Computed values

NiAs-type nickel(II) sulfide
functional: BLYP
spin moment of Ni: 0.71 μB
experimental value: ordered moment = 1.7 μB (hexagonal, for Ni, neutron diffraction)